DFT results

CuFe3Cr8S16 (R3m) was studied in r2SCAN meta-GGA, where its avg. Bader vol. (Cu) equals 13.9 Å^3, its avg. Bader vol. (Fe) equals 12.8 Å^3, its avg. Bader vol. (Cr) equals 9.6 Å^3 and its avg. Bader vol. (S) equals 22.6 Å^3.

K2TlScF6 (R-3) was studied in r2SCAN meta-GGA, where its avg. Bader vol. (K) equals 20.8 Å^3, its avg. Bader vol. (Tl) equals 30.6 Å^3, its avg. Bader vol. (Sc) equals 8.1 Å^3 and its avg. Bader vol. (F) equals 17.3 Å^3.

Y3NiAl3Si2 (P-62m) was studied in r2SCAN meta-GGA, where its avg. Bader vol. (Y) equals 15.4 Å^3, its avg. Bader vol. (Ni) equals 23.6 Å^3, its avg. Bader vol. (Al) equals 13.6 Å^3 and its avg. Bader vol. (Si) equals 29.2 Å^3.

Sr2YPd3Sb4 (P-4m2) was studied in r2SCAN+rVV10, where its avg. Bader vol. (Sr) equals 20.1 Å^3, its avg. Bader vol. (Y) equals 16.7 Å^3, its avg. Bader vol. (Pd) equals 24.2 Å^3 and its avg. Bader vol. (Sb) equals 30.4 Å^3.

Within r2SCAN meta-GGA, Zr10Ga3Sb3 (P-62m) is found to have an avg. Bader vol. (Zr) of 18.0 Å^3, an avg. Bader vol. (Ga) of 24.6 Å^3 and an avg. Bader vol. (Sb) of 29.5 Å^3.

Within r2SCAN+rVV10, C11H15LaO10 (P-1) is found to have an avg. Bader vol. (La) of 17.6 Å^3, an avg. Bader vol. (H) of 4.6 Å^3, an avg. Bader vol. (C) of 8.7 Å^3 and an avg. Bader vol. (O) of 16.4 Å^3.

Sr2CuAsN (P21/m) was studied in r2SCAN meta-GGA, where its avg. Bader vol. (Sr) equals 19.3 Å^3, its avg. Bader vol. (Cu) equals 17.0 Å^3, its avg. Bader vol. (As) equals 35.7 Å^3 and its avg. Bader vol. (N) equals 18.5 Å^3.

V5Si4 (P4_12_12) was studied in r2SCAN meta-GGA, where its avg. Bader vol. (V) equals 10.4 Å^3 and its avg. Bader vol. (Si) equals 16.6 Å^3.

BaZrGe3O9 (P-6c2) was studied in r2SCAN meta-GGA, where its avg. Bader vol. (Ba) equals 27.5 Å^3, its avg. Bader vol. (Zr) equals 10.0 Å^3, its avg. Bader vol. (Ge) equals 8.0 Å^3 and its avg. Bader vol. (O) equals 16.8 Å^3.

Within r2SCAN meta-GGA, HfTi2Mn (Immm) is found to have an avg. Bader vol. (Hf) of 17.9 Å^3, an avg. Bader vol. (Ti) of 13.5 Å^3 and an avg. Bader vol. (Mn) of 20.8 Å^3.

TeClF3 (P4_1) was studied in r2SCAN+rVV10, where its avg. Bader vol. (Te) equals 17.4 Å^3, its avg. Bader vol. (Cl) equals 32.8 Å^3 and its avg. Bader vol. (F) equals 16.1 Å^3.

Within r2SCAN meta-GGA, NbRh5Si (P4/mmm) is found to have an avg. Bader vol. (Nb) of 12.0 Å^3, an avg. Bader vol. (Rh) of 16.0 Å^3 and an avg. Bader vol. (Si) of 9.3 Å^3.